Simulation summary

formula	space group	case	method	remark	result
BaRa3Te4	Pm-3m	-	GGA-PBEsol	-	mean electronic relative permittivity 6.024; long-wavelength refractive index (mean over directions) 2.454; birefringence (extraordinary less ordinary index) 0.000
Ba2SrO3	P-3m1	-	r²SCAN	-	electron Frohlich coupling 2.86; electron polaron binding 155 meV; electron polaron mass 1.0 m_e; hole Frohlich coupling 5.94; mean longitudinal polar phonon 52 meV
NaTa3N5	Cmcm	-	r²SCAN	-	calculated band gap 0.00 eV
WSSe on MoSe2	-	-	r2SCAN+rVV10 with HSE06 band edges	this method failed a lab check: barrier for holes	hole barrier from the lower sheet into the upper -0.383 eV
C10H6Tl2F4N4	C2/m	at 1 GPa	rVV10	-	calculated smallest direct gap 1.349 eV
Cs3DyEr2Te6	C2/m	-	r2SCAN+rVV10 shifted to the HSE06 gap	-	refractive index at long wavelengths 2.47; electronic permittivity 6.10; refractive index at 589 nm 2.74; birefringence at long wavelengths 0.104; birefringence at 589 nm 0.190; onset of direct absorption at 1 per μm 2.85 eV
phase III potassium nitrate	-	p-type transport	r2SCAN+SOC	-	Seebeck coefficient at 900 K (doping 1e+18 per cm³) 819 μV/K; Seebeck coefficient at 900 K (doping 1e+19 per cm³) 620 μV/K; Seebeck coefficient at 900 K (doping 1e+20 per cm³) 422 μV/K; Seebeck coefficient at 900 K (doping 1e+21 per cm³) 226 μV/K
Cd5MgS5Te	P3m1	-	M08-HX	-	calculated band gap 2.90 eV
CdSiN2	I-42d	-	r2SCAN+SOC	-	valence spin splitting 8 meV; conduction spin splitting 0.00 meV
IrP3O9	P-1	-	r²SCAN	-	mean Bader charge (Ir) 1.64 e; mean Bader charge (P) 3.88 e; mean Bader charge (O) -1.48 e
Sr2Ru3O10	P-1	-	r²SCAN	-	elastic constant (C45) -0.1 GPa; elastic constant (C46) 0.6 GPa; elastic constant (C56) 25.2 GPa
Pd4Zn	Fdd2	-	r²SCAN	-	states at the Fermi level 1.03 per eV per atom
Y2MgNi2	P4/mbm	-	r²SCAN	-	shear modulus 28.5 GPa; Young's modulus 75.8 GPa; Poisson ratio 0.33; density 5.25 g/cm³; hydrostatic bulk modulus 73.7 GPa; universal anisotropy index 0.63
Sc4SnSbTe2	P2/m	-	r2SCAN+rVV10	-	mean interband ε2 from 800 to 2500 nm 10
Tl2ThU3O12	R-3m	-	r2SCAN+SOC	-	valence spin splitting 0.00 meV; valence spin splitting coefficient α 0.00 eV Å; conduction spin splitting 0.00 meV; conduction spin splitting coefficient α 0.00 eV Å
LiHf2VF11	C2/m	-	r2SCAN+U	-	sizes of spin moments (with spin-orbit coupling, V) 2.26 μB